Calculated properties

PaHSeCl in R3m
functional: r²SCAN+rVV10
6d orbital population per Pa atom (occupied states): 2.3
5f orbital population per Pa atom (occupied states): 1.8
occupied Pa 5f band centre relative to EF: -1.74 eV
1s orbital population per H atom (occupied states): 1.0
occupied H 1s band centre relative to EF: -5.16 eV
4p orbital population per Se atom (occupied states): 4.3

CrMn2AsN in I-42m
functional: r2SCAN
ΔHf: -0.46 eV/atom

calcium silicon nitride in #122
functional: MACE-MPA-0 (machine-learned potential)
ΔHf: -1.28 eV/atom

Zr4NS, (110) film, about 8 Å thick ({100} on the underlying tetragonal axes), with O for the outermost S
functional: HISS+SOC
average DOS within approximately ±0.2 eV of the Fermi level: 0.566 states/eV per atom

strontium gallate in #173
functional: r2SCAN
shear modulus: 37 GPa
Young's modulus of elasticity: 96 GPa

amorphous Sn57In43 oxide
functional: r2SCAN
remark: a learned potential made the glass
total dielectric constant (electronic + ionic): 14.422

lead selenide(131) surface in #63, top layer PbSe, then PbSe, from the bulk band edges
functional: r²SCAN+rVV10
E_vac − E_VBM: 4.90 eV

Sr3Y2Ge3O12 garnet, at 600 kelvin
functional: r2SCAN
heat-carrier mean free path (median): 18 nm
median velocity of the phonons responsible for heat conduction: 3.0 km s⁻¹
median heat-carrier lifetime: 4.7 ps

β-Ga2Se3 in Cc
functional: HSE06
computed band gap: 2.13 eV
experimental value: band gap 2.04 eV (β, 77 K, indirect, electroabsorption)

Y6SiTe3S2 in C2/m
functional: r²SCAN+rVV10
DOS at EF with SOC: 0.37 per eV per atom

Ge1 Mg1 O8 P2 in #12, at 300 kelvin
functional: r2SCAN
κL,a: 10 W/(m K)
b-axis lattice thermal conductivity: 14 W/(m K)
LTC along the c-axis: 5.9 W/(m K)

Na2Pb3ZrTe6 in C2/m
functional: r²SCAN+rVV10
NN Zr–Te separation: 2.93 Å
NN Pb–Te separation: 3.13 Å
NN Na–Te separation: 3.16 Å